First-principles data

The Zr_Al defect in amorphous Al–O (40 at.% Al and 60 at.% O) was studied in HSE06 (remark: this method failed its lab check; a learned potential made the glass), where its σ[ε(+1/0)] over sites, level referenced to the VBM equals 0.33 eV, its σ[ε(0/-1)] over sites, level referenced to the VBM equals 0.39 eV and its σ[ε(+1/-1)] over sites, level referenced to the VBM equals 0.21 eV.